Computed values

Cu2GeHgS3Se (space group #8), point defect Ni_{Cu}, under the most favorable growth conditions for the defect by r2SCAN with HSE06 band edges → formation energy with Fermi level in mid gap 0.50 eV
Cl3La5O10Te2 (space group #12) by DFT-r2SCAN → theoretical band gap 3.95 eV
Al4AuRh3 (space group #123) by DFT-PBEsol → lowest optical phonon at the zone centre (negative if imaginary) 43.44 cm⁻¹
Mn2O6Pd (space group #12), at 300 kelvin by r2SCAN+U+rVV10 → lattice thermal conductivity (a) 67 W/(m K), lattice thermal conductivity (b) 180 W/(m K), lattice thermal conductivity (c) 53 W/(m K)
CoGaPdTi (space group #216) by DFT-r2SCAN → unscreened plasma energy of free electrons 3.10 eV, lowest plasmon 14.81 eV, sunlight absorbed by an opaque piece 50 %, daylight through a 10 nm film 21 %, mean interband ε2 from 800 to 2500 nm 24
InAsS2 (space group C2/m) by PET-OMat-S (machine-learned potential) → formation energy -0.33 eV per atom
IO6SrY (space group #163) by DFT-HSE06 → theoretical least direct gap 4.70 eV, theoretical band gap with spin-orbit coupling 4.60 eV, theoretical least direct gap with spin-orbit coupling 4.70 eV
IGZO (space group #160), point defect Si_{In}, under the most favorable growth conditions for the defect by r2SCAN with HSE06 band edges (remark: further charges may be stable) → formation energy with Fermi level at valence band top (charge +1) -0.95 eV, formation energy with Fermi level at valence band top (charge 0) 2.03 eV
KO8OsP2 (space group #148) by r2SCAN shifted to the HSE06 gap → refractive index at 589 nm (across c) 2.04, refractive index at 589 nm (along c) 1.97
Al4Cu2Hf3 (space group #12) by DFT-r2SCAN → states at the Fermi level per eV per atom of its element (Hf 5d) 0.79, states at the Fermi level per eV per atom of its element (Cu 3d) 0.14, states at the Fermi level per eV per atom of its element (Al 3p) 0.17
AgBa3CaCu5 (space group #11) by DFT-r2SCAN → formation energy -0.04 eV per atom
LaCu2ScO2Se2 (space group P4mm) by DFT-r2SCAN (remark: signs depend on the cell's orientation) → Pockels coefficient (r51) 10.2 pm/V, Pockels coefficient (r13) 1.76 pm/V, Pockels coefficient (r33) 1.37 pm/V
CrPd6Te (space group P4/mmm) by DFT-r2SCAN → states at the Fermi level 0.98 per eV per atom
Cu2S3SeSnZn (space group #1), point defect N_{S}, 1a position (0.11, 0.65, 0.74), optimal growth conditions for forming this defect by r2SCAN with HSE06 band edges (remark: further charges may be stable) → formation energy with Fermi level in mid gap 2.65 eV
BO3Pu (space group #11) by DFT-r2SCAN → nearest neighbours (B–O) 1.37 Å, nearest neighbours (Pu–O) 2.35 Å
Al3CoSc8 (space group #186) by DFT-r2SCAN → log moment slope with log volume 6.26, hydrostatic bulk modulus 71.1 GPa